Zr4Ru7Si6 in Im-3m by r2SCAN meta-GGA -> Zr 4d partial density of states at the Fermi level per eV per Zr atom 0.39, Ru 4d partial density of states at the Fermi level per eV per Ru atom 0.67, Si 3p partial density of states at the Fermi level per eV per Si atom 0.25
C12H14CdN4O7S in Cc by r²SCAN+rVV10 -> calculated smallest direct band-gap energy Eg,dir 2.69 eV
aluminium oxide in P6_3/mmc, neutral Al monovacancy (V_Al) (6-fold site), 40-atom supercell, Al-rich conditions by GGA-PBEsol -> E_form 11.47 eV
SrIn2I4 in C2/m, under biaxial strain of -1.6% in the (010) plane by rVV10 -> frequency of the lowest Γ-point optical mode (negative values denote imaginary frequencies) 26.23 cm^-1